Simulation summary

KSrRhH6 (F-43m), +2% biaxial strain in the (110) plane by DFT (r2SCAN) → strain energy 2.195 meV/atom, average in-plane stress (tensile positive) 1.333 GPa
C15H12N4OS (P-1) by r²SCAN+rVV10 → elastic modulus c45 2.4 GPa, elastic modulus c46 0.8 GPa, elastic modulus c56 0.8 GPa